HSE06 predicts that monoclinic Ag2InSnSb2 in Cm has a unit cell volume of 285.7 Å³, a number of formula units Z of 2 and a volume per atom of 23.81 Å³. r2SCAN gives hexagonal SrZn5 in P6/mmm a conventional cell volume (Z = 1) of 109.0 Å³.